| Formula | Space group | System | Functional | Remark | Result |
|---|---|---|---|---|---|
| Ca2BiVO6 (calcium bismuth vanadium oxide) | Cmc21, No. 36 | missing Bi atom, in the growth environment that most promotes this defect | r2SCAN with HSE06 band edges | - | defect formation energy ΔHD,q (q = +3, EF = EV) 3.76 eV; defect formation energy ΔHD,q (q = +2, EF = EV) 3.37 eV; defect formation energy ΔHD,q (q = +1, EF = EV) 3.76 eV; defect formation energy ΔHD,q (q = 0, EF = EV) 4.76 eV; defect formation energy ΔHD,q (q = -2, EF = EV) 7.33 eV; defect formation energy ΔHD,q (q = -3, EF = EV) 9.62 eV |
| SrSnO3 (strontium tin oxide) | Cmcm, No. 63 | Sn-on-Sr antisite defect, in the growth environment that most promotes this defect | r2SCAN with HSE06 band edges | - | defect formation energy ΔHD,q (q = +2, EF = EV) -3.89 eV; defect formation energy ΔHD,q (q = +1, EF = EV) -1.42 eV; defect formation energy ΔHD,q (q = 0, EF = EV) 0.83 eV |
| SrCa2P2 (strontium calcium phosphide) | P-3m1, No. 164 | missing P atom, in the growth environment that most promotes this defect | r2SCAN+rVV10 with HSE06 band edges | further charges may be stable | defect formation energy ΔHD,q (q = +3, EF = EV) -1.89 eV; defect formation energy ΔHD,q (q = +2, EF = EV) -2.01 eV; defect formation energy ΔHD,q (q = +1, EF = EV) -1.06 eV |
| cubic antiperovskite SnCa3O | - | missing Ca atom, in the growth environment that most promotes this defect | r2SCAN with HSE06 band edges | - | defect formation energy ΔHD,q (q = 0, EF = EV) 0.82 eV; defect formation energy ΔHD,q (q = -1, EF = EV) 0.83 eV; defect formation energy ΔHD,q (q = -2, EF = EV) 0.84 eV |